Computed values

When In5GaAl2N2P6 (space group Cm, monoclinic) (-2% uniaxial strain along [001]) is calculated with DFT (r2SCAN), the longest center-to-vertex distance in the In coordination polyhedron is 2.565 Å and the mean ε_trans is 0.579 %. We ran DFT (r2SCAN) on In6PAs5 (space group C222, orthorhombic) (+2% biaxial strain in the (100) plane) and found that its longest center-to-vertex distance in the In coordination polyhedron is 2.661 Å and its relative change in the (100) interplanar spacing is -2.197 %. We ran hybrid DFT (HSE06) on In2Ga2BAs5 (space group Cm, monoclinic) (+1% uniaxial strain along [100]) and found that its longest center-to-vertex distance in the In coordination polyhedron is 2.651 Å and its mean ε_trans is -0.173 %. When AgZn3InS5 (space group P1, triclinic) (at 4 GPa) is calculated with DFT (r2SCAN), the longest center-to-vertex distance in the In coordination polyhedron is 2.476 Å and the relative change in volume ΔV/V0 is -4.966 %.